Simulation summary

YNiAsO (P4/nmm); isotropic Eliashberg theory in r²SCAN; T$_c$ (iso. Eliashberg, r2SCAN) 2.1 K